Computed values

When Ba on Rb's site in RbSn2(PO4)3 (R-3) (site 3a at 0 0 0, in the growth that favours it most) is calculated with r²SCAN with HSE06 band edges, the formation energy with Fermi level in mid gap is -0.75 eV.
We ran r²SCAN+rVV10 with HSE06 band edges on V_{Ba} in BaCaP₂Zn (Cmc2₁, orthorhombic) (in the growth that favours it most) (remark: further charges may be stable) and found that its formation energy with Fermi level in mid gap is 1.59 eV.
We ran r²SCAN+rVV10 with HSE06 band edges on N_{Te} in Cd₅S₄Te (I4̄m2, tetragonal) (in the growth that favours it most) (remark: further charges may be stable) and found that its formation energy with Fermi level in mid gap is 2.56 eV.
We ran r²SCAN with HSE06 band edges on Cu vacancy in Cu2InAlS4 (I-4) (site 2c at 0 0.5 0.25, in the growth that favours it most) and found that its formation energy with Fermi level in mid gap is -0.05 eV.
When Sᵢ in CdMg₄S₅ (I4̄m2, tetragonal) (in the growth that favours it most) is calculated with r²SCAN with HSE06 band edges, the formation energy with Fermi level in mid gap is 1.56 eV.
When Cl_{O} in AlBaFO₄Sr₂ (I4/mcm, tetragonal) (in the growth that favours it most) is calculated with r²SCAN with HSE06 band edges, the formation energy with Fermi level in mid gap is 1.57 eV.
When Mg_{Cu} in CuP₃Si₂ (Cc, monoclinic) (in the growth that favours it most) is calculated with r²SCAN with HSE06 band edges (remark: further charges may be stable), the formation energy with Fermi level in mid gap is 0.68 eV.
When In on Si's site in Ru2HfSi (Fm-3m) (in the growth that favours it most) is calculated with r²SCAN with HSE06 band edges (remark: Its formation energy is below zero at every Fermi level, so either the crystal takes up this defect in bulk, or a competing phase that would limit it isn't listed), the formation energy with Fermi level in mid gap is -0.54 eV.
We ran r²SCAN+rVV10 with HSE06 band edges on V_{Hg} in CdHg₂S₃ (Cc, monoclinic) (site 4a at 0 0.25 0.5, in the growth that favours it most) (remark: further charges may be stable) and found that its formation energy with Fermi level in mid gap is 1.68 eV.
We ran r²SCAN with HSE06 band edges on Hᵢ in Cu₂MgO₄ (I4₁/a, tetragonal) (in equilibrium with the phases into which the crystal would decompose) and found that its formation energy with Fermi level in mid gap is 0.33 eV.
We ran r²SCAN with HSE06 band edges on N on O's site in B-type Sc2O3 (C2/m) (site 2a at 0 0 0, in the growth that favours it most) (remark: further charges may be stable) and found that its formation energy with Fermi level in mid gap is 1.26 eV.
We ran r²SCAN with HSE06 band edges on a substitutional vanadium impurity at the Sn site in Cu₆S₈Se₄Sn₃Zn₃ (Cm, monoclinic) (site 2a at 0.67 0 0.84, in the growth that favours it most) and found that its formation energy with Fermi level in mid gap is 1.12 eV.
When K vacancy in KCuS (Pnma) (in the growth that favours it most) is calculated with r²SCAN+rVV10 with HSE06 band edges (remark: further charges may be stable), the formation energy with Fermi level in mid gap is 1.24 eV.
When S on Si's site in La3AgSiS7 (P63) (in the growth that favours it most) is calculated with r²SCAN with HSE06 band edges, the formation energy with Fermi level in mid gap is 1.98 eV.
We ran r²SCAN+rVV10 with HSE06 band edges on N_{Se} in beta-gallium selenide (P6₃/mmc, hexagonal) (in the growth that favours it most) and found that its formation energy with Fermi level in mid gap is 1.49 eV.
When N on O's site in beta-Ca2SiO4 (P21/c) (site 4e at 0.33 0.75 0.31, in the growth that favours it most) is calculated with r²SCAN with HSE06 band edges, the formation energy with Fermi level in mid gap is 1.27 eV.
When K_{Ba} in Ba₄In₂Se₅Te₂ (P4/mbm, tetragonal) (site 4e at 0 0 0.29, in the growth that favours it most) is calculated with r²SCAN+rVV10 with HSE06 band edges (remark: further charges may be stable), the formation energy with Fermi level in mid gap is -0.07 eV.
When interstitial H in HfSnSi2O7 (C2) (in the growth that favours it most) is calculated with r²SCAN with HSE06 band edges, the formation energy with Fermi level in mid gap is 1.43 eV.
We ran r²SCAN+rVV10 with HSE06 band edges on Sn on Ga's site in GaPoBr (P21/c) (in the growth that favours it most) and found that its formation energy with Fermi level in mid gap is 0.64 eV.
When Liᵢ in Li₅O₅Ta (C2/m, monoclinic) (in the growth that favours it most) is calculated with r²SCAN with HSE06 band edges (remark: further charges may be stable), the formation energy with Fermi level in mid gap is 0.07 eV.
When Se vacancy in InSe3 (P1) (site 1a at 0.98 0.73 0.35, in the growth that favours it most) is calculated with r²SCAN+rVV10 with HSE06 band edges (remark: further charges may be stable), the formation energy with Fermi level in mid gap is 0.51 eV.
We ran r²SCAN+rVV10 with HSE06 band edges on V_{As} in As₂S₂Se (P2₁/c, monoclinic) (site 4e at 0.29 0.67 0.98, in the growth that favours it most) and found that its formation energy with Fermi level in mid gap is 1.30 eV.
We ran r²SCAN with HSE06 band edges on Zn vacancy in BaLa2ZnO5 (I4/mcm) (in the growth that favours it most) (remark: further charges may be stable) and found that its formation energy with Fermi level in mid gap is 0.16 eV.
We ran r²SCAN+rVV10 with HSE06 band edges on Pb on Bi's site in Bi3InSn2Se8 (C2/m) (site 4i at 0.35 0 0.14, in the growth that favours it most) and found that its formation energy with Fermi level in mid gap is 0.31 eV.